Calculated properties

Experimentally, unstrained MnTe2 (cubic, Pa-3) has an ordered moment of 5 μB (for Mn, 4.2 K). MnTe2 (P-3m1) (at the lattice parameters of VTe2) was studied in BEEF-vdW (remark: doubtful: it relaxed to a cell whose proportions differ from the given one's by over 8%), where its DOS near EF (about ±0.2 eV) equals 0.597 states/eV per atom, its average vF equals 4.252 10⁵ m/s, its spin polarisation near the Fermi level equals 11.71 % and its largest local magnetic moment (spin contribution) equals 3.107 μB.
tetragonal BaTiO3 (100) deposited on cubic TbNiSb (100) was studied in r²SCAN+rVV10 with HSE06 band edges (remark: 4f levels left out), where its ΔEv (film relative to the substrate) equals -3.31 eV and its ΔEc (film relative to the substrate) equals -0.475 eV.
Within r²SCAN+rVV10, C10H18O4S2 (P2_1/c) is found to have a conduction-band effective mass at 20° from the a axis of 16 mₑ, an electron effective mass me* at 20° to [101] of 26 mₑ and a me* along b of 30 mₑ.
Within r²SCAN with HSE06 band edges, the Vac_{B} defect in CaB4S7 (Pmn2_1) (Wyckoff position 4b at (0.25, 0.17, 0.39)) (remark: further charges may be stable) is found to have an ε(3+/2+) − Ev of 0.22 eV, an Ec − ε(3+/2+) of 3.56 eV, an ε(2+/+) − Ev of 0.69 eV, an Ec − ε(2+/+) of 3.08 eV, an ε(+/-) − Ev of 1.05 eV and an Ec − ε(+/-) of 2.72 eV.
La5Ir2Ge5 (C2/m) was studied in DFT-r2SCAN, where its formation energy from the elements equals -0.9 eV per atom.
GeSbCl (P2/m) was studied in r²SCAN+rVV10, where its cell volume per atom equals 30 Å³/atom.
HfO2 (101) (tetragonal zirconia type) with a Sn (100) overlayer was studied in r²SCAN+rVV10, where its interfacial distance equals 2.35 Å.
CrTiN (P4/nmm) was studied in DFT-r2SCAN, where its C_abs/V of a small sphere in water (400–700 nm) equals 13 μm²/μm³ and its C_abs/V of a small sphere in water (700–1350 nm) equals 6.8 μm²/μm³.